At the r2SCAN level, BaNi2N4 (Cmmm) shows an average QTAIM charge of Ba of 1.49 e, an average QTAIM charge of Ni of 0.34 e and an average QTAIM charge of N of -0.54 e.
At the r2SCAN level, PtAg2Au9 (P4/mmm) shows an average QTAIM charge of Pt of -0.11 e, an average QTAIM charge of Ag of 0.30 e and an average QTAIM charge of Au of -0.06 e.
According to r2SCAN, CrWHf (#74) has an average QTAIM charge of Hf of 1.40 e, an average QTAIM charge of W of -1.21 e and an average QTAIM charge of Cr of -0.20 e.
At the r2SCAN level, Pt$_8$IrV$_2$ (#12) shows an average QTAIM charge of V of 1.38 e, an average QTAIM charge of Ir of 0.09 e and an average QTAIM charge of Pt of -0.36 e.
At the r²SCAN+rVV10 level, C12H16N2O (P-1) shows an average QTAIM charge of C of 0.15 e, an average QTAIM charge of H of 0.07 e, an average QTAIM charge of O of -1.23 e and an average QTAIM charge of N of -0.87 e.
According to r2SCAN, Sn$_3$In$_3$Y$_2$ (#47) has an average QTAIM charge of Y of 1.52 e, an average QTAIM charge of In of -0.35 e and an average QTAIM charge of Sn of -0.66 e.
According to r2SCAN, VYCa$_2$O$_6$ (#14) has an average QTAIM charge of Ca of 1.59 e, an average QTAIM charge of Y of 2.19 e, an average QTAIM charge of V of 2.41 e and an average QTAIM charge of O of -1.30 e.
At the r2SCAN level, Mg6Ir3Zn (C2/m) shows an average QTAIM charge of Mg of 1.55 e, an average QTAIM charge of Ir of -2.79 e and an average QTAIM charge of Zn of -0.91 e.